First-principles data

We ran PBEsol, harmonic, on the crystal relaxed again in that on layered LiCoO2 (R-3m) and found that its highest vibrational frequency at Γ including longitudinal-transverse optical splitting is 624 1/cm.